DFT results

tetragonal Zr2TaNbGe2 (zirconium tantalum niobium germanide) (P-4m2) | rev-vdW-DF2 | unit cell volume 112.5 Å³ | number of formula units Z 1
tetragonal Ti-Mo-Al compound Ti2MoAl (P4/mmm) | WC | unit cell volume (Z = 1) 63.48 Å³ | volume per atom 15.87 Å³
trigonal Sr-Rh-Ag compound Sr6Rh2Ag (P-31m) | r2SCAN meta-GGA | unit cell volume (Z = 1) 350.2 Å³
LaBiAl2O6 (Pmc21) | r2SCAN meta-GGA | unit cell volume 219.8 Å³ | number of formula units Z 2
Al (Fm-3m) | PET-OMat-S (machine-learned potential) | unit cell volume 65.70 Å³ | number of atoms in the cell 4
cubic GeTe (Fm-3m) | rev-vdW-DF2 | unit cell volume (8 atoms) 214.6 Å³
Pb4CdTe5 (C2/m) | DFT (PBEsol) | unit cell volume 641.6 Å³ | number of atoms in the cell 20
hexagonal Zr-Pt-Ga compound ZrPt2Ga (P63/mmc) | HSE06 hybrid DFT | unit cell volume (Z = 2) 137.2 Å³
rhombohedral Ga5PAs4 (R3m) | DFT (PBEsol) | unit cell volume (hexagonal axes) 664.1 Å³ | number of formula units Z 3
rhombohedral BaTlSCl (R3m) | sX-LDA | unit cell volume (hexagonal axes, 12 atoms) 387.2 Å³
trigonal Zr7Sn2N6 (zirconium tin nitride) (P-3m1) | r2SCAN meta-GGA | unit cell volume (Z = 1) 221.5 Å³ | volume per atom 14.77 Å³
orthorhombic Zr-V-Re compound ZrVRe (Imma) | DFT (PBEsol) | unit cell volume (12 atoms) 198.2 Å³
AlIn2N3 (Cc) | r2SCAN meta-GGA | unit cell volume (24 atoms) 327.4 Å³
trigonal BaAlSiH (P3m1) | HSE06 hybrid DFT | unit cell volume 83.88 Å³ | number of atoms in the cell 4
tetragonal V-Nb-Fe compound V3NbFe2 (P4/mmm) | r2SCAN meta-GGA (remark: doubtful) | unit cell volume 83.14 Å³ | number of atoms in the cell 6
tetragonal Mn-Au-Ag compound MnAuAg (I4mm) | SevenNet-l3i5 (machine-learned potential) | unit cell volume (6 atoms) 103.8 Å³
Cd2SnPbBi4 (I-4) | DFT (PBEsol) | unit cell volume (Z = 2) 611.3 Å³
monoclinic Hf5Ti2B2 (hafnium titanium boride) (P21/m) | r2SCAN meta-GGA | unit cell volume 616.7 Å³ | number of atoms in the cell 36
A15 Mo3Al | OFR2 | unit cell volume (Z = 2) 119.8 Å³
monoclinic HfSnSi2O8 (Pm) | DFT (PBE) | unit cell volume 123.8 Å³ | number of atoms in the cell 12
CdPdRh2O6 (Cmmm) | r2SCAN meta-GGA | unit cell volume (20 atoms) 227.8 Å³ | volume per atom 11.39 Å³
monoclinic V-Co-Rh-Pt compound V4Co5RhPt2 (Cm) | MACE-MPA-0 (machine-learned potential) | unit cell volume 302.6 Å³ | number of atoms in the cell 24
CaHfS3 (P3m1) | DFT (PBE) | unit cell volume (5 atoms) 111.6 Å³ | volume per atom 22.32 Å³
tetragonal PbSe2 (lead selenide) (P42/mnm) | HISS | unit cell volume 179.9 Å³ | number of formula units Z 2
monoclinic Ag2Ga2SSe3 (C2) | HSE06 hybrid DFT | unit cell volume 387.7 Å³ | number of formula units Z 2
orthorhombic HfZr2ZnP (hafnium zirconium zinc phosphide) (Cmc21) | rVV10+SOC (remark: doubtful: it relaxed to a cell whose proportions differ from the given one's by over 8%) | unit cell volume (20 atoms) 403.9 Å³
monoclinic HfS2 (hafnium sulfide) (C2/m) | SCAN+rVV10 | unit cell volume 392.0 Å³ | number of formula units Z 6
hexagonal Ti-Au-Al compound TiAuAl (P63/mmc) | MS-PBEl | unit cell volume 97.21 Å³ | number of atoms in the cell 6
tetragonal CsK2AsO4 (I-42m) | HSE06 hybrid DFT | unit cell volume (Z = 2) 328.0 Å³
trigonal InAlMo2O8 (indium aluminum molybdenum oxide) (P-3m1) | DFT (PBEsol) | unit cell volume 192.5 Å³ | number of atoms in the cell 12 | volume per atom 16.04 Å³
CaYAgSe3 (P21/m) | r2SCAN+rVV10 | unit cell volume 294.0 Å³ | number of formula units Z 2
HfZrTiPtS8 (P2/m) | HSE06+D3 | unit cell volume (12 atoms) 252.7 Å³